formula; symmetry; method; remark; result
Co3Bi2S2; C2/m; DFT-r2SCAN; other calculations of this phase find no net moment; net moment per formula unit 1.41 μB
Ti2ReMn3; P63/mmc, no. 194; DFT-r2SCAN; -; magnetic moment 0.00 μB per formula unit
Cs3RbCu4(SO4)8; P-1, no. 2; r2SCAN+U; -; total magnetic moment 0.00 μB/formula unit
CoGaAl2; P63/mmc, no. 194; DFT-r2SCAN; -; magnetic moment 0.00 μB/formula unit
Ca2PdBe3; P63/mmc, no. 194; DFT-r2SCAN; -; total spin moment 0.00 μB per formula unit
CuNbSe2; Pnnm, no. 58; r2SCAN+rVV10; -; net moment 0.00 μB per formula unit
MnCu5AgBe3; P4mm, no. 99; DFT-r2SCAN; the magnetic order is undecided; net moment 0.00 μB per formula unit
MnFe3; P4/mmm, no. 123; DFT-PBE; other calculations of this phase find no net moment; net magnetic moment 7.43 μB/formula unit